DFT results

BLYP gives Heusler Ni₂MnSn (No. 225) a magnetic moment of 4.09 μB per formula unit.
r2SCAN+rVV10 predicts that K₄Ag(CN₂)₂Br (No. 71) has a total spin moment of 0.00 μB per formula unit.
r2SCAN predicts that Cr₃AlB₄ (No. 47) (remark: the magnetic order is undecided) has a magnetic moment per formula unit of 0.00 μB.
r2SCAN gives Li₇O₂ (No. 59) a magnetic moment of 0.00 μB/formula unit.
r2SCAN+rVV10 gives AmS2I2 (P-1) a total spin moment of 0.00 μB/formula unit.
r2SCAN gives RbCa₂Th₂Ti₄VO₁₆ (No. 14) a magnetic moment of 0.00 μB/formula unit.
r2SCAN gives orthorhombic strontium hafnate (No. 62) a magnetic moment of 0.00 μB/formula unit.
r2SCAN predicts that Ti₈CuSn₂ (No. 12) has a total spin moment of 0.00 μB/formula unit.
revPBE+D3 gives LaNi12B6 (Cmc21) a net moment per formula unit of 0.00 μB.
r2SCAN gives GdRu₂Ge₂ (No. 139) a total magnetic moment of 7.18 μB per formula unit.
r2SCAN predicts that tetragonal tungsten trioxide (No. 130) has a total spin moment of 0.00 μB/formula unit.
r2SCAN0 gives TlCaHfF₇ (No. 63) a total magnetic moment of 0.00 μB per formula unit.
r2SCAN predicts that Sr₃LaCd₄ (No. 123) has a total magnetic moment per formula unit of 0.34 μB.
PBEsol predicts that C54 titanium disilicide has a net magnetic moment of 0.00 μB/formula unit.
r2SCAN predicts that Cs₃EuSb₂O₆ (No. 164) has a total magnetic moment of 6.0 μB per formula unit.
vdW-DF-cx gives ReVS2Se2 (P-6m2) a magnetic moment of 0.00 μB per formula unit.
r2SCAN predicts that LiBa₂Fe₂N₃ (No. 15) has a total spin moment of 0.00 μB/formula unit.
r2SCAN gives RbRaAs (No. 62) a magnetic moment of 0.00 μB per formula unit.
r2SCAN gives BiGaO₃ (No. 8) a net moment per formula unit of 0.00 μB.
r2SCAN+rVV10 predicts that CsBaInThTe₅ (No. 36) has a total magnetic moment of 0.00 μB per formula unit.
r2SCAN+U predicts that PbMn3(PO4)3 (Imma) has a magnetic moment per formula unit of 0.00 μB.
HSE06 predicts that KCaAs (No. 216) has a magnetic moment of 0.00 μB per formula unit.
HSE06+D3 predicts that HfZrS₆ (No. 6) has a magnetic moment per formula unit of 0.00 μB.
r2SCAN predicts that LiPdAgSb (No. 216) has a total magnetic moment per formula unit of 0.00 μB.
r2SCAN gives MnAu₂Zn (No. 225) a total spin moment per formula unit of 4.30 μB.
r2SCAN gives GdURu₂ (No. 123) a total spin moment of 8.38 μB per formula unit.
r2SCAN gives PbHfGeO₅ (No. 2) a net magnetic moment per f.u. of 0.00 Bohr magnetons.
TPSS gives Mo₂CrPtN (No. 123) (remark: other calculations of this phase find no net moment) a total magnetic moment of 0.97 μB/formula unit.
r2SCAN+rVV10 gives Ca3Au2Bi2 (Cmmm) a magnetic moment per formula unit of 0.00 μB.
r2SCAN+U gives La2MgNiO6 (R-3) a total magnetic moment of 0.00 μB per formula unit.
r2SCAN+rVV10 predicts that CsHf₁₆C₁₂Sb₈ (No. 164) has a total spin moment per formula unit of 0.00 μB.
r2SCAN+U predicts that MgMnHf₂O₆ (No. 146) has a total spin moment of 0.00 μB/formula unit.